Computed values

SnSb₂Te₄ [R3̄m], isolated sheet, 2L by r2SCAN+rVV10 → cleaving energy 0.34 J/m^2
TiSnS₄ [P2/m], isolated sheet, 1 layer thick by DFT-LDA → cleaving energy 0.29 J/m^2
gray As [R3̄m], isolated sheet, 2L by PET-OMat-S+D3(BJ) (machine-learned potential) → cleaving energy 0.77 J/m^2
Bi₂Te₃ [R3̄m], isolated sheet, 2L by DFT-LDA → cleaving energy 0.39 J/m^2
TiSn₂Se₆ [C2/m], isolated sheet, 1 layer thick by PBE+D3(BJ) → cleaving energy 0.41 J/m^2
InS [C2/m], sheet, 1 layer by PBEsol+D3 → cleaving energy 0.65 J/m^2
WSSe [R3m], sheet, 1 layer by PBE+D3(BJ) → cleaving energy 0.59 J/m^2
Ge2NCl [Pmn21], sheet, 2 layers by rev-vdW-DF2 → cleaving energy 0.29 J/m^2
MgSn₃O₄ [I4mm], isolated sheet, 1 layer thick by MACE-MPA-0+D3(BJ) (machine-learned potential) → cleaving energy 0.56 J/m^2
Bi₄Sb₂Te₉ [C2/m], isolated sheet, 1 layer thick by PBE+D3(BJ) → cleaving energy 0.44 J/m^2
FeSe [P4/nmm], sheet, 1 layer by rev-vdW-DF2 (remark: doubtful) → cleaving energy 0.38 J/m^2
MoSeTe [P3m1], isolated sheet, 1 layer thick by PET-OMat-S+D3(BJ) (machine-learned potential) → cleaving energy 0.58 J/m^2